Calculations on W [Fm-3m, #225] with PBEsol yield a unit cell volume of 63.32 Å³ and a number of atoms in the cell of 4.
With r2SCAN, we obtain for Sc3Be8P8 [P-3m1, #164] a cell volume V of 281.0 Å³, a number of atoms in the cell of 19 and a volume per atom of 14.79 Å³.
With r2SCAN, we obtain for BaRuO3 [Pn-3, #201] a cell volume V (Z = 12) of 841.8 Å³.
With PET-OMat-S (machine-learned potential), we obtain for NiPSiO [Pmc21, #26] (remark: doubtful: it relaxed to a cell whose proportions differ from the given one's by over 8%) a unit cell volume (8 atoms) of 126.6 Å³.
Calculations on Cu3MoO3 [P-1] with r2SCAN yield a volume of the conventional unit cell of 888.3 Å³ and a number of formula units Z of 10.
Calculations on ScPb2BiO6 [Amm2, #38] with PBEsol yield a volume of the conventional unit cell of 291.2 Å³ and a number of formula units Z of 2.
Calculations on GaSi3N5 [C2/m, #12] with r2SCAN yield a volume of the conventional unit cell of 403.2 Å³ and a number of formula units Z of 4.
With r2SCAN, we obtain for KCo2Se3 [P21/m, #11] a unit cell volume (Z = 2) of 264.2 Å³ and a volume per atom of 22.02 Å³.
With PET-OMat-S (machine-learned potential), we obtain for ordered In0.25Ga0.75P [Pmm2, #25] a unit cell volume (8 atoms) of 177.3 Å³ and a volume per atom of 22.16 Å³.
Calculations on Pb5SnS6 [C2/m, #12] with HSE06 yield a volume of the unit cell (Z = 2) of 629.6 Å³.
With PET-OMAD-S (machine-learned potential), we obtain for D019 Sc3In a unit cell volume of 178.5 Å³, a number of formula units Z of 2 and a volume per atom of 22.31 Å³.
With r2SCAN, we obtain for Zr2BeB3 [P6/mmm, #191] a volume of the unit cell (Z = 2) of 131.8 Å³.
With revPBE, we obtain for ScRuCd2 [Fm-3m, #225] a cell volume (16 atoms) of 306.1 Å³.
With r2SCAN+rVV10, we obtain for RbK2NpS4 [P2/m] a volume of the conventional unit cell (Z = 1) of 233.0 Å³.
Calculations on Sr3IrO6 [C2/m, #12] with MACE-MPA-0 (machine-learned potential) yield a volume of the conventional unit cell (20 atoms) of 305.2 Å³.
With r2SCAN, we obtain for CuGe2Sb2As [Cm, #8] a unit-cell volume of 307.7 Å³ and a number of atoms in the cell of 12.
With MACE-MPA-0 (machine-learned potential), we obtain for cubic ZnIn2S4 [Fd-3m] a unit cell volume (56 atoms) of 1232 Å³ and a volume per atom of 22.00 Å³.
With r2SCAN+U, we obtain for Ti2VO5 [Cc, #9] a volume of the conventional unit cell (32 atoms) of 341.4 Å³.
Calculations on YScSe3 [P2/m, #10] with r2SCAN+rVV10 yield a cell volume V (20 atoms) of 521.4 Å³.
With PET-MAD-S 1.6 (machine-learned potential), we obtain for Sn3PbGe4Si4 [P1, #1] a volume of the conventional unit cell of 310.1 Å³, a number of formula units Z of 1 and a volume per atom of 25.84 Å³.
Calculations on Pr2CuS4 [I4/mmm, #139] with PBEsol yield a cell volume V of 281.9 Å³ and a number of formula units Z of 2.
With r2SCAN+rVV10, we obtain for Cs2LiNbSe4 [Fddd, #70] a unit cell volume of 2210 Å³ and a number of atoms in the cell of 64.
Calculations on AlAsO4 [Cmcm, #63] with PBEsol yield a conventional cell volume of 252.5 Å³, a number of formula units Z of 4 and a volume per atom of 10.52 Å³.
With LDA, we obtain for Y3CuGa2Al3 [P-62m, #189] a cell volume V of 168.5 Å³, a number of atoms in the cell of 9 and a volume per atom of 18.72 Å³.